Simulation summary

compound  symmetry  theory  remark  result
Y<sub>3</sub>RhIr<sub>2</sub>In<sub>2</sub>Ge  Amm2  r2SCAN  -  cell volume 366.3 Å³; number of formula units Z 2
ScHfIrZn intermetallic  F-43m  r2SCAN  -  unit cell volume 279.7 Å³; number of atoms in the cell 16
tantalum arsenide TaAs  P6<sub>3</sub>/mmc  SevenNet-l3i5 (machine-learned potential)  -  unit cell volume 70.23 Å³; number of atoms in the cell 4
titanium tantalum carbide TiTaC<sub>2</sub>  P6<sub>3</sub>mc  PET-MAD-S 1.6 (machine-learned potential)  -  unit cell volume (Z = 2) 100.9 Å³
Ge-III  -  PW91  -  volume of the unit cell (12 atoms) 261.1 Å³
W<sub>2</sub>ZrS<sub>2</sub>Se<sub>4</sub>  P3m1  GFN1-xTB (tight binding)  doubtful: it relaxed to a cell whose proportions differ from the given one's by over 8%  conventional cell volume 181.7 Å³; number of atoms in the cell 9; volume per atom 20.18 Å³
titanium oxide TiO<sub>2</sub>  P3<sub>2</sub>21  GFN1-xTB (tight binding)  -  cell volume 153.1 Å³; number of atoms in the cell 9
MgHfNi<sub>2</sub>Bi<sub>2</sub> intermetallic  I-42d  PBEsol  -  cell volume (24 atoms) 470.2 Å³
Sc3HfNi2  Pmc21  r2SCAN  -  unit cell volume 220.7 Å³; number of formula units Z 2
Ti<sub>3</sub>Nb<sub>2</sub>Ga<sub>2</sub> intermetallic  R-3m  r2SCAN  -  cell volume V (hexagonal axes) 348.8 Å³; number of formula units Z 3; volume per atom 16.61 Å³
AuCNS  P6<sub>3</sub>mc  PBEsol  -  conventional cell volume 164.8 Å³; number of atoms in the cell 8
RuRhAl<sub>2</sub> intermetallic  P4/mmm  PBEsol  -  conventional cell volume (Z = 1) 52.54 Å³; volume per atom 13.14 Å³
Mg<sub>2</sub>Al intermetallic  Pnma  EAM (force field)  doubtful: it relaxed to a cell whose proportions differ from the given one's by over 8%  unit cell volume 256.3 Å³; number of formula units Z 4
YScCTe  P-6m2  r2SCAN  -  unit cell volume (Z = 2) 162.9 Å³; volume per atom 20.36 Å³
barium phosphide Ba<sub>3</sub>P<sub>14</sub>  P-1  r²SCAN+rVV10  -  volume of the unit cell 468.7 Å³; number of atoms in the cell 17
potassium osmium fluoride KOsF<sub>6</sub>  R-3  r²SCANh  -  cell volume V (hexagonal axes, 24 atoms) 350.8 Å³
potassium palladium telluride K<sub>2</sub>PdTe<sub>2</sub>  Immm  PBEsol  -  cell volume 317.7 Å³; number of atoms in the cell 10
Ga7P6As  R3m  GFN1-xTB (tight binding)  -  volume of the conventional unit cell (hexagonal axes, Z = 3) 953.2 Å³
PbMgF6  R-3  r²SCAN+rVV10  -  volume of the conventional unit cell (hexagonal axes, Z = 3) 314.4 Å³
NaAgBr2  P4/mmm  r²SCAN+D3(BJ)  -  unit cell volume (Z = 1) 97.70 Å³
SrPO<sub>3</sub>F  P2<sub>1</sub>/c  r2SCAN  -  cell volume (Z = 4) 327.1 Å³
BiInSb<sub>2</sub>Se<sub>6</sub>  Cm  r²SCAN+D4  -  cell volume V 551.9 Å³; number of atoms in the cell 20
strontium aluminum ruthenium oxide Sr<sub>2</sub>AlRuO<sub>6</sub>  Fm-3m  r2SCAN  -  unit cell volume 456.8 Å³; number of atoms in the cell 40
Sc3NiGa2Al3  P-62m  AM05  -  cell volume 150.6 Å³; number of atoms in the cell 9